Computed values

V(CO3)2 [I-42d]; r²SCAN+U; net moment 0.00 μB per atom